## tetragonal Al4Ir2MoNb (P-4m2, tetragonal)
r²SCAN results
formation energy from the elements: -0.45 eV/atom

## tetragonal GeLi2PbSe4 (I-42m, tetragonal)
rev-vdW-DF2 results
formation energy from the elements: -0.75 eV/atom

## ZrRu2P2 (I4/mmm)
r²SCAN results
formation energy from the elements: -0.93 eV/atom

## orthorhombic As3Cd2CsMg2 (Pmmm, orthorhombic)
HSE06 results
remark: doubtful: it includes the strain energy of another functional's geometry
formation energy from the elements: -0.57 eV/atom